DFT results

compound & symmetry & system & functional & vacuum work function [eV] \\
\hline
Ag3SnTe3 & R-3 & (01-12) surface & r2SCAN+rVV10 & 5.07 \\
CuZnOS & P3m1 & (11$\bar{2}$0) surface plane, t$_{film}$ = 10.0 Å & DFT-LDA & 5.92 \\
YbMg$_{2}$Bi$_{2}$ & P$\bar{3}$m1 & (0001) surface plane, outermost layer Mg, subsurface Bi & r2SCAN+rVV10 & 2.87 \\
YThB$_{5}$ & P2$_{1}$/c & (11$\bar{1}$) surface plane & r2SCAN meta-GGA & 2.78 \\
YScO$_{2}$ & R$\bar{3}$m & (10$\bar{1}$4) surface plane & r2SCAN meta-GGA & 2.80 \\
ZrCoPt$_{2}$ & I4/mmm & (100) surface plane, t$_{film}$ = 3.9 Å & GGA-PBEsol & 4.39 \\
Zr$_{4}$AlC$_{3}$ & P6$_{3}$/mmc & (10$\bar{1}$1) surface plane, outermost layer Al, subsurface Zr, Zr, C, ZrC, Al, C, Zr, Zr, Zr (out of ZrC), Zr, C, C, C and ZrC & r2SCAN meta-GGA & 3.42 \\
Rh$_{8}$Pt & I4/mmm & (100) surface plane, t$_{film}$ = 8.1 Å & GGA-PBEsol & 4.60 \\